Calculated properties

formula, space group, case, theory, remark, result
wurtzite InAs, -, at T = 600 K, r2SCAN+rVV10, -, lattice contribution to the thermal conductivity 9.4 W/(m K); κ_L (isotopically pure) 9.4 W/(m K); phonon thermal conductivity for a grain size of 100 nm 4.2 W/(m K); lattice thermal diffusivity 6.5 mm²/s; volumetric specific heat at constant volume 1.45 MJ/(m³ K); heat-capacity-weighted phonon–phonon linewidth in per cent of frequency 2.5
AgCu2SbTe4, No. 121, biaxially strained by -1.5% in the (110) plane, r²SCAN, -, lowest optical phonon frequency at Γ (imaginary shown as negative) 35.03 cm⁻¹
Cd3TeO6, No. 148, -, a fit to the RPA's screening (on r2SCAN's bands), -, screening parameter 1.40 Å⁻¹
BaPdAgBiSb, P4/nmm, 1 + 1 superlattice, TPSS, -, electronic density of states near the Fermi level (within about 0.4 eV) 0.384 states/eV per atom
Mg2Cr2S5, C2/m, -, r2SCAN+rVV10, -, ρ_calc 3.17 g cm⁻³; energy relative to competing phases 28 meV atom⁻¹; cohesive energy of the solid 4.27 eV/atom
triclinic CaSi2O5, -, n-type conduction, HSE06 + spin-orbit coupling, -, maximum S²σ/τ at 300 K 2.8 ×10¹⁰ W/(m K² s); maximum S²σ/τ at 600 K 7.7 ×10¹⁰ W/(m K² s); maximum S²σ/τ at 900 K 14 ×10¹⁰ W/(m K² s)
Ca4Al2Si2O11, No. 5, "oxygen vacancy, 4c position, (x, y, z) = (0.22, 0.23, 0.99)", DD-RSH-CAM, further charges may be stable, double donor level (2+/+) above E_v 4.97 eV; double donor level (2+/+) below E_c 3.41 eV; donor level (+/0) above E_v 5.49 eV; donor level (+/0) below E_c 2.89 eV
Li2GeSe3, No. 44, biaxially strained by +2% in the (001) plane, PET-MAD-S 1.6+D3(BJ) (machine-learned potential), -, lowest optical phonon frequency at Γ (imaginary shown as negative) 55.22 cm⁻¹
Y3NiPt2Sn3, No. 189, -, r²SCAN, -, shear modulus G 59.1 GPa; Young's modulus E 151 GPa; Poisson's ratio 0.28; ρ_calc 9.43 g cm⁻³; bulk modulus 112 GPa; universal anisotropy 0.15
La4Mn2As5, No. 164, -, r2SCAN+rVV10, -, average Bader charge of La 1.63 e; average Bader charge of Mn 0.80 e; average Bader charge of As -1.63 e
Yb3InC, Pm-3m, -1% uniaxial strain along [111], GAM, -, electronic density of states near the Fermi level (within about 0.2 eV) 1.475 states/eV per atom; strain energy E_s 0.556 meV atom⁻¹; axial stress under uniaxial loading (tensile positive) -0.513 GPa
HfZr3Sb2P2, P3m1, -1.5% biaxial strain in the (10-10) plane, r²SCAN, -, cell volume per atom 21 Å³ per atom